According to HSE06 + spin-orbit coupling, mobile electrons in arsenic selenide [C2/m] has a S at carrier concentration 1e+18 cm⁻³ and T = 600 K of -499 uV/K, a S at carrier concentration 1e+19 cm⁻³ and T = 600 K of -303 uV/K, a S at carrier concentration 1e+20 cm⁻³ and T = 600 K of -130 uV/K and a S at carrier concentration 1e+21 cm⁻³ and T = 600 K of -62 uV/K.